According to r2SCAN, MoSCl (space group F-43m) has a single-crystal elastic constant C11 of 105 GPa, a single-crystal elastic constant C12 of 44.7 GPa and a single-crystal elastic constant C44 of 47.9 GPa. At the r2SCAN level, CeFe4As12 (space group Im-3) shows a single-crystal elastic constant C11 of 288 GPa, a single-crystal elastic constant C12 of 45.7 GPa and a single-crystal elastic constant C44 of 93.0 GPa. At the r2SCAN level, Ca2Zn2P3 (space group C2/m) shows a single-crystal elastic constant C11 of 136 GPa, a single-crystal elastic constant C12 of 27.8 GPa, a single-crystal elastic constant C13 of 34.7 GPa, a single-crystal elastic constant C22 of 149 GPa, a single-crystal elastic constant C23 of 41.1 GPa and a single-crystal elastic constant C33 of 129 GPa. According to r2SCAN, Y3Cu4Ge2Si2 (space group Immm) has a single-crystal elastic constant C44 of 71.1 GPa, a single-crystal elastic constant C55 of 76.2 GPa and a single-crystal elastic constant C66 of 98.8 GPa. At the r2SCAN level, Sr3Si8P14 (space group P2_1/c) shows a single-crystal elastic constant C11 of 134 GPa, a single-crystal elastic constant C12 of 23.3 GPa, a single-crystal elastic constant C13 of 27.2 GPa, a single-crystal elastic constant C22 of 94.8 GPa, a single-crystal elastic constant C23 of 37.0 GPa and a single-crystal elastic constant C33 of 109 GPa. According to r2SCAN+U, Sr3YCrO6 (space group R-3c) has a single-crystal elastic constant C11 of 193 GPa, a single-crystal elastic constant C12 of 72.2 GPa, a single-crystal elastic constant C13 of 57.3 GPa, a single-crystal elastic constant C33 of 296 GPa, a single-crystal elastic constant C44 of 65.9 GPa and a single-crystal elastic constant C14 of 9.0 GPa. According to r2SCAN, Sc4Ag2ZnIn (space group R-3m) has a single-crystal elastic constant C11 of 143 GPa, a single-crystal elastic constant C12 of 62.8 GPa, a single-crystal elastic constant C13 of 44.3 GPa, a single-crystal elastic constant C33 of 155 GPa, a single-crystal elastic constant C44 of 29.2 GPa and a single-crystal elastic constant C14 of -18.0 GPa. At the r2SCAN level, Sc4GeSiC (space group Cmcm) shows a single-crystal elastic constant C11 of 191 GPa, a single-crystal elastic constant C12 of 40.9 GPa, a single-crystal elastic constant C13 of 62.7 GPa, a single-crystal elastic constant C22 of 213 GPa, a single-crystal elastic constant C23 of 40.9 GPa and a single-crystal elastic constant C33 of 191 GPa. According to r2SCAN, Zr2Nb3Fe (space group R-3m) has a single-crystal elastic constant C11 of 215 GPa, a single-crystal elastic constant C12 of 109 GPa, a single-crystal elastic constant C13 of 117 GPa, a single-crystal elastic constant C33 of 168 GPa, a single-crystal elastic constant C44 of 55.0 GPa and a single-crystal elastic constant C14 of 4.7 GPa. According to r2SCAN, ZrRh (space group Pnma) has a single-crystal elastic constant C11 of 192 GPa, a single-crystal elastic constant C12 of 129 GPa, a single-crystal elastic constant C13 of 142 GPa, a single-crystal elastic constant C22 of 252 GPa, a single-crystal elastic constant C23 of 152 GPa and a single-crystal elastic constant C33 of 236 GPa. At the r2SCAN+rVV10 level, C13H13F3O2 (space group P-1) shows a single-crystal elastic constant C45 of -0.5 GPa, a single-crystal elastic constant C46 of -0.7 GPa and a single-crystal elastic constant C56 of 1.3 GPa. According to r2SCAN, Cu2AgZn6 (space group C2/m) has a single-crystal elastic constant C44 of 78.5 GPa, a single-crystal elastic constant C55 of 53.1 GPa, a single-crystal elastic constant C66 of 88.7 GPa, a single-crystal elastic constant C15 of -30.5 GPa, a single-crystal elastic constant C25 of -2.8 GPa and a single-crystal elastic constant C35 of 24.1 GPa. At the r2SCAN level, TaMnRhPt (space group Pmmm) shows a single-crystal elastic constant C11 of 306 GPa, a single-crystal elastic constant C12 of 183 GPa, a single-crystal elastic constant C13 of 169 GPa, a single-crystal elastic constant C22 of 389 GPa, a single-crystal elastic constant C23 of 172 GPa and a single-crystal elastic constant C33 of 314 GPa. At the r2SCAN level, Sc2Zr3Ni2 (space group C2/m) shows a single-crystal elastic constant C44 of 38.8 GPa, a single-crystal elastic constant C55 of 31.0 GPa, a single-crystal elastic constant C66 of 44.4 GPa, a single-crystal elastic constant C15 of -0.2 GPa, a single-crystal elastic constant C25 of -3.0 GPa and a single-crystal elastic constant C35 of -2.7 GPa. At the r2SCAN level, Ba2Sr2Au3 (space group I2_13) shows a single-crystal elastic constant C11 of 51.8 GPa, a single-crystal elastic constant C12 of 16.7 GPa and a single-crystal elastic constant C44 of 5.8 GPa. At the r2SCAN level, TiCoPtCu (space group Pmmm) shows a single-crystal elastic constant C44 of 123 GPa, a single-crystal elastic constant C55 of 112 GPa and a single-crystal elastic constant C66 of 137 GPa. At the r2SCAN+rVV10 level, C18H24N4O8S2 (space group P-1) shows a single-crystal elastic constant C44 of 7.2 GPa, a single-crystal elastic constant C55 of 10.8 GPa, a single-crystal elastic constant C66 of 12.1 GPa, a single-crystal elastic constant C14 of 3.5 GPa, a single-crystal elastic constant C15 of -9.5 GPa and a single-crystal elastic constant C16 of -1.2 GPa. According to r2SCAN, Zr2Ti3Ge4 (space group P2_1/c) has a single-crystal elastic constant C44 of 87.2 GPa, a single-crystal elastic constant C55 of 81.2 GPa, a single-crystal elastic constant C66 of 108 GPa, a single-crystal elastic constant C15 of 5.2 GPa, a single-crystal elastic constant C25 of -1.2 GPa and a single-crystal elastic constant C35 of 0.5 GPa. According to r2SCAN, ZrWMn (space group Imma) has a single-crystal elastic constant C11 of 355 GPa, a single-crystal elastic constant C12 of 100 GPa, a single-crystal elastic constant C13 of 127 GPa, a single-crystal elastic constant C22 of 292 GPa, a single-crystal elastic constant C23 of 95.2 GPa and a single-crystal elastic constant C33 of 253 GPa. At the r2SCAN+U level, Ni2ScGeO6 (space group P1) shows a single-crystal elastic constant C24 of 0.5 GPa, a single-crystal elastic constant C25 of -21.4 GPa, a single-crystal elastic constant C26 of -2.7 GPa, a single-crystal elastic constant C34 of 4.7 GPa, a single-crystal elastic constant C35 of -6.2 GPa and a single-crystal elastic constant C36 of 2.0 GPa. According to r2SCAN+rVV10, Rb2TiIBr5 (space group I4mm) has a single-crystal elastic constant C11 of 30.4 GPa, a single-crystal elastic constant C12 of 6.0 GPa, a single-crystal elastic constant C13 of 12.7 GPa, a single-crystal elastic constant C33 of 23.7 GPa, a single-crystal elastic constant C44 of 11.5 GPa and a single-crystal elastic constant C66 of 4.8 GPa. At the r2SCAN+U level, WO(AsO4) (space group C2/c) shows a single-crystal elastic constant C46 of -7.2 GPa. At the r2SCAN level, LaNi4Zn (space group P-6m2) shows a single-crystal elastic constant C11 of 197 GPa, a single-crystal elastic constant C12 of 106 GPa, a single-crystal elastic constant C13 of 91.0 GPa, a single-crystal elastic constant C33 of 257 GPa and a single-crystal elastic constant C44 of 55.0 GPa. At the r2SCAN level, MoRh3Zn2 (space group P4/mmm) shows a single-crystal elastic constant C11 of 362 GPa, a single-crystal elastic constant C12 of 128 GPa, a single-crystal elastic constant C13 of 193 GPa, a single-crystal elastic constant C33 of 254 GPa, a single-crystal elastic constant C44 of 138 GPa and a single-crystal elastic constant C66 of 98.3 GPa. According to r2SCAN, ZrTa2P (space group Cmcm) has a single-crystal elastic constant C11 of 302 GPa, a single-crystal elastic constant C12 of 126 GPa, a single-crystal elastic constant C13 of 136 GPa, a single-crystal elastic constant C22 of 308 GPa, a single-crystal elastic constant C23 of 123 GPa and a single-crystal elastic constant C33 of 329 GPa. According to r2SCAN+U, Cs3Mn3V4O16 (space group P-1) has a single-crystal elastic constant C44 of 14.4 GPa, a single-crystal elastic constant C55 of 15.1 GPa, a single-crystal elastic constant C66 of 25.6 GPa, a single-crystal elastic constant C14 of 1.2 GPa, a single-crystal elastic constant C15 of 0.5 GPa and a single-crystal elastic constant C16 of -5.0 GPa. According to r2SCAN, Ba5Sr2Mg (space group Pmc2_1) has a single-crystal elastic constant C44 of 8.4 GPa, a single-crystal elastic constant C55 of 7.0 GPa and a single-crystal elastic constant C66 of 8.4 GPa. According to r2SCAN+rVV10, C12H18BBrN3P (space group P-1) has a single-crystal elastic constant C11 of 15.3 GPa, a single-crystal elastic constant C12 of 8.1 GPa, a single-crystal elastic constant C13 of 8.7 GPa, a single-crystal elastic constant C22 of 13.0 GPa, a single-crystal elastic constant C23 of 6.7 GPa and a single-crystal elastic constant C33 of 11.2 GPa. At the r2SCAN level, CaBi3Ru4O14 (space group C2) shows a single-crystal elastic constant C11 of 266 GPa, a single-crystal elastic constant C12 of 85.0 GPa, a single-crystal elastic constant C13 of 86.0 GPa, a single-crystal elastic constant C22 of 271 GPa, a single-crystal elastic constant C23 of 93.0 GPa and a single-crystal elastic constant C33 of 284 GPa. At the r2SCAN level, Cu2UO2(PO4)2 (space group C2/m) shows a single-crystal elastic constant C46 of -18.7 GPa. At the r2SCAN level, La2IrAuGa (space group P2_1/m) shows a single-crystal elastic constant C44 of 5.8 GPa, a single-crystal elastic constant C55 of 25.3 GPa, a single-crystal elastic constant C66 of 27.3 GPa, a single-crystal elastic constant C15 of 8.7 GPa, a single-crystal elastic constant C25 of 4.9 GPa and a single-crystal elastic constant C35 of 4.4 GPa. According to r2SCAN, CaLa2PtO6 (space group P2_1/c) has a single-crystal elastic constant C46 of 4.1 GPa.